{"formula": "VTaO4", "sg": "C2/m", "xc": "HSE06", "electronic permittivity": 4.28, "refractive index": 2.07, "birefringence": 0.116, "reflectance below the gap": 0.121, "electronic polarisability [Å³ per formula unit]": 9.58}
{"formula": "CrSr3SbO7", "sg": "I4mm", "xc": "r²SCAN+U and HSE06", "electronic permittivity": 3.83, "ionic permittivity": 12.0, "refractive index": 1.96, "birefringence": 0.000, "reflectance below the gap": 0.105, "electronic polarisability [Å³ per formula unit]": 18.7}
{"formula": "La3SnO6", "sg": "R-3", "xc": "r2SCAN", "remark": "has imaginary modes", "electronic permittivity": 4.31, "refractive index": 2.08, "birefringence": 0.043, "reflectance below the gap": 0.122, "electronic polarisability [Å³ per formula unit]": 21.9, "highest polar longitudinal frequency [cm-1]": 565}
{"formula": "V2Ba3O3S4", "sg": "P63", "xc": "r²SCAN and PBEsol+U", "electronic permittivity": 5.45, "ionic permittivity": 8.09, "refractive index": 2.33, "birefringence": 0.406, "reflectance below the gap": 0.160, "electronic polarisability [Å³ per formula unit]": 38.3}
{"formula": "Al2MnTe4", "sg": "I-42m", "xc": "r²SCAN+rVV10 and PBEsol+U", "electronic permittivity": 7.78, "ionic permittivity": 2.15, "refractive index": 2.79, "birefringence": 0.006, "reflectance below the gap": 0.223, "electronic polarisability [Å³ per formula unit]": 36.2}
{"formula": "SnCdRb2S4", "sg": "I-42m", "xc": "HSEsol", "electronic permittivity": 4.35, "lowest optical vibration at Γ [cm⁻¹]": 59, "highest vibration at Γ, with the longitudinal shift [cm⁻¹]": 381}
{"formula": "PdAg3F6", "sg": "P21/c", "xc": "HSE06", "electronic permittivity": 3.73, "refractive index": 1.93, "birefringence": 0.100, "reflectance below the gap": 0.101, "electronic polarisability [Å³ per formula unit]": 16.4}
{"formula": "Sn2Bi2Te5", "sg": "P-3m1", "xc": "r²SCAN and r²SCAN+rVV10", "electronic permittivity": 33.2, "ionic permittivity": 169, "refractive index": 5.76, "birefringence": 0.970, "reflectance below the gap": 0.496, "electronic polarisability [Å³ per formula unit]": 65.9}
{"formula": "perovskite ScGdO3", "xc": "PBE+D3", "electronic permittivity": 4.99}
{"formula": "MnY2Ge4O12", "sg": "Cmme", "xc": "r²SCAN+U and HSE06", "electronic permittivity": 3.29, "ionic permittivity": 8.82, "refractive index": 1.81, "birefringence": 0.012, "reflectance below the gap": 0.084, "electronic polarisability [Å³ per formula unit]": 25.4}
{"formula": "Nb4Ag2O11", "sg": "Cc", "xc": "HSE06", "electronic permittivity": 5.45, "refractive index": 2.34, "birefringence": 0.102, "reflectance below the gap": 0.160, "electronic polarisability [Å³ per formula unit]": 29.7}
{"formula": "Sn2PdFeTa2", "sg": "I-42d", "xc": "r2SCAN", "electronic permittivity": 21.1, "ionic permittivity": 11.6, "refractive index": 4.59, "birefringence": 0.009, "reflectance below the gap": 0.412, "electronic polarisability [Å³ per formula unit]": 23.2}